Formula & Space group & Method & Result \\
\hline
SrPd3Si & P4/nmm & r2SCAN meta-GGA & interband ε_2 at 0.5 eV 44; interband ε_2 at 0.75 eV 40; interband ε_2 at 1 eV 25; interband ε_2 at 1.25 eV 25; interband ε_2 at 1.5 eV 25; interband ε_2 at 2 eV 20 \\
Pt2Ag4Au5 & C2/m & r2SCAN meta-GGA & interband ε_2 at 0.5 eV 98; interband ε_2 at 0.75 eV 45; interband ε_2 at 1 eV 24; interband ε_2 at 1.25 eV 19; interband ε_2 at 1.5 eV 17; interband ε_2 at 2 eV 12 \\
ZrZnIn & C2/m & r2SCAN meta-GGA & interband ε_2 at 3 eV 13; interband ε_2 at 5 eV 13 \\
Ti3ZnC & Cmcm & r2SCAN meta-GGA & interband ε_2 at 0.5 eV 37; interband ε_2 at 0.75 eV 35; interband ε_2 at 1 eV 26; interband ε_2 at 1.25 eV 25; interband ε_2 at 1.5 eV 24; interband ε_2 at 2 eV 14 \\
ordered RhSn0.5Si0.5 & P2_1/c & r2SCAN meta-GGA & interband ε_2 at 0.5 eV 46; interband ε_2 at 0.75 eV 26; interband ε_2 at 1 eV 15; interband ε_2 at 1.25 eV 17; interband ε_2 at 1.5 eV 17; interband ε_2 at 2 eV 18 \\
LaRhIr2Ga4 & R-3m & r2SCAN meta-GGA & interband ε_2 at 3 eV 12; interband ε_2 at 5 eV 6.7 \\
PdIrTe4 & P2/m & r2SCAN+rVV10 & interband ε_2 at 3 eV 12; interband ε_2 at 5 eV 5.5 \\
Ti4FePt5 & P4/mmm & r2SCAN meta-GGA & interband ε_2 at 3 eV 16; interband ε_2 at 5 eV 11 \\
HoCoGa5 & P4/mmm & r2SCAN meta-GGA & interband ε_2 at 0.5 eV 35; interband ε_2 at 0.75 eV 33; interband ε_2 at 1 eV 28; interband ε_2 at 1.25 eV 25; interband ε_2 at 1.5 eV 23; interband ε_2 at 2 eV 23 \\
Ti2Ni2Rh & P4/mbm & r2SCAN meta-GGA & interband ε_2 at 0.5 eV 92; interband ε_2 at 0.75 eV 51; interband ε_2 at 1 eV 38; interband ε_2 at 1.25 eV 31; interband ε_2 at 1.5 eV 28; interband ε_2 at 2 eV 23 \\
Y2Pd4Ga5 & Fmmm & r2SCAN meta-GGA & interband ε_2 at 3 eV 11; interband ε_2 at 5 eV 7.8 \\
Ca2Pt3CuAl4 & P-4m2 & r2SCAN meta-GGA & interband ε_2 at 0.5 eV 103; interband ε_2 at 0.75 eV 70; interband ε_2 at 1 eV 46; interband ε_2 at 1.25 eV 32; interband ε_2 at 1.5 eV 21; interband ε_2 at 2 eV 11 \\
ThCoC2 & Amm2 & r2SCAN meta-GGA & interband ε_2 at 3 eV 13; interband ε_2 at 5 eV 8.1 \\
YRh3Ga2 & P6/mmm & r2SCAN meta-GGA & interband ε_2 at 3 eV 10; interband ε_2 at 5 eV 6.6 \\
Ta14NbRu & Cmmm & r2SCAN meta-GGA & interband ε_2 at 3 eV 16; interband ε_2 at 5 eV 14 \\
LaGeBi & Cmcm & r2SCAN+rVV10 & interband ε_2 at 0.5 eV 44; interband ε_2 at 0.75 eV 32; interband ε_2 at 1 eV 25; interband ε_2 at 1.25 eV 18; interband ε_2 at 1.5 eV 14; interband ε_2 at 2 eV 14 \\
LaPtGa2Al & Imm2 & r2SCAN meta-GGA & interband ε_2 at 0.5 eV 47; interband ε_2 at 0.75 eV 52; interband ε_2 at 1 eV 35; interband ε_2 at 1.25 eV 25; interband ε_2 at 1.5 eV 26; interband ε_2 at 2 eV 19 \\
MgRh4Zn5 & C2/m & r2SCAN meta-GGA & interband ε_2 at 0.5 eV 32; interband ε_2 at 0.75 eV 30; interband ε_2 at 1 eV 32; interband ε_2 at 1.25 eV 29; interband ε_2 at 1.5 eV 26; interband ε_2 at 2 eV 22 \\
Hf3CuAl3Si2 & P-62m & r2SCAN meta-GGA & interband ε_2 at 3 eV 21; interband ε_2 at 5 eV 12 \\
Ni5CuGa4 & P4/mmm & r2SCAN meta-GGA & interband ε_2 at 0.5 eV 39; interband ε_2 at 0.75 eV 20; interband ε_2 at 1 eV 21; interband ε_2 at 1.25 eV 16; interband ε_2 at 1.5 eV 14; interband ε_2 at 2 eV 11 \\
LaScIr & P4/nmm & r2SCAN meta-GGA & interband ε_2 at 0.5 eV 51; interband ε_2 at 0.75 eV 30; interband ε_2 at 1 eV 18; interband ε_2 at 1.25 eV 17; interband ε_2 at 1.5 eV 15; interband ε_2 at 2 eV 14 \\
La2MgPd4Ge3 & P-4m2 & r2SCAN meta-GGA & interband ε_2 at 0.5 eV 92; interband ε_2 at 0.75 eV 50; interband ε_2 at 1 eV 24; interband ε_2 at 1.25 eV 20; interband ε_2 at 1.5 eV 15; interband ε_2 at 2 eV 12 \\
AlB2-type ThNi2 & - & r2SCAN meta-GGA & interband ε_2 at 0.5 eV 44; interband ε_2 at 0.75 eV 37; interband ε_2 at 1 eV 31; interband ε_2 at 1.25 eV 34; interband ε_2 at 1.5 eV 39; interband ε_2 at 2 eV 26 \\
Zn3GaAl3 & P6_3/m & r2SCAN meta-GGA & interband ε_2 at 3 eV 3.5; interband ε_2 at 5 eV 0.86 \\